Values from experiment

formula & method & unit cell volume \\
\hline
WO3 (tetragonal, P4/nmm, 8 atoms per cell, 1043 K, high-temperature X-ray powder diffraction) & experiment & 107.9 Å³, or 13.49 Å³ per atom \\
Ti3Pt (A15, Pm-3n, Z = 2) & experiment & 127.3 Å³, or 15.92 Å³ per atom \\